{"formula": "matlockite-type CeOBr", "xc": "r2SCAN+rVV10", "ΔE_hull [meV per atom]": 0.0, "atomization energy per atom [eV atom⁻¹]": 6.12, "crystallographic density D_x [g/cc]": 6.32}
{"formula": "Bi2CdO4", "sg": "I41/amd", "xc": "r²SCAN", "ΔE_hull [meV per atom]": 0.0, "atomization energy per atom [eV atom⁻¹]": 3.71, "crystallographic density D_x [g/cc]": 7.96, "SOC-corrected formation energy [eV atom⁻¹]": -1.169}
{"formula": "LiCa2ScTe4", "sg": "P2/m", "xc": "r2SCAN+rVV10", "ΔE_hull [meV per atom]": 59, "atomization energy per atom [eV atom⁻¹]": 4.14, "crystallographic density D_x [g/cc]": 4.66, "SOC-corrected formation energy [eV atom⁻¹]": -1.593}
{"formula": "C6H10O3N2·H2O", "sg": "P1", "xc": "r2SCAN+rVV10", "ΔE_hull [meV per atom]": 129, "atomization energy per atom [eV atom⁻¹]": 4.47, "crystallographic density D_x [g/cc]": 1.56}
{"formula": "Ba2SrTc2N6", "sg": "C2/m", "xc": "r²SCAN", "ΔE_hull [meV per atom]": 8, "atomization energy per atom [eV atom⁻¹]": 5.02, "crystallographic density D_x [g/cc]": 5.06}
{"formula": "Na2FeCl4", "sg": "Pbam", "xc": "r2SCAN+U", "ΔE_hull [meV per atom]": 4, "crystallographic density D_x [g/cc]": 2.63}
{"formula": "Ba4Bi2O", "sg": "P21/m", "xc": "r2SCAN+rVV10", "ΔE_hull [meV per atom]": 51, "atomization energy per atom [eV atom⁻¹]": 4.08, "crystallographic density D_x [g/cc]": 5.99, "SOC-corrected formation energy [eV atom⁻¹]": -1.667}
{"formula": "silver aluminum sulfide", "sg": "R-3m", "experimental value": "AgAlS2 (chalcopyrite, I-42d): density = 3.94 g/cm³", "xc": "r²SCAN", "ΔE_hull [meV per atom]": 57, "atomization energy per atom [eV atom⁻¹]": 3.95, "crystallographic density D_x [g/cc]": 4.20}
{"formula": "Ca3TaN3", "sg": "Cmcm", "xc": "r²SCAN", "ΔE_hull [meV per atom]": 17, "atomization energy per atom [eV atom⁻¹]": 5.33, "crystallographic density D_x [g/cc]": 4.77, "SOC-corrected formation energy [eV atom⁻¹]": -1.252}
{"formula": "CeFe2Br8", "sg": "C2/m", "xc": "r2SCAN+U+rVV10", "ΔE_hull [meV per atom]": 106, "crystallographic density D_x [g/cc]": 4.22}
{"formula": "Li2PaTaO6", "sg": "P21/c", "xc": "r²SCAN", "ΔE_hull [meV per atom]": 66, "atomization energy per atom [eV atom⁻¹]": 6.57, "crystallographic density D_x [g/cc]": 7.28, "SOC-corrected formation energy [eV atom⁻¹]": -3.128}
{"formula": "In2GeTe6", "sg": "C2/c", "xc": "r2SCAN+rVV10", "ΔE_hull [meV per atom]": 119, "atomization energy per atom [eV atom⁻¹]": 2.86, "crystallographic density D_x [g/cc]": 5.23, "SOC-corrected formation energy [eV atom⁻¹]": -0.147}